Simulation summary

NbSi (Pnma) | HSE (remark: doubtful: it includes the strain energy of another functional's geometry) | formation energy -0.64 eV per atom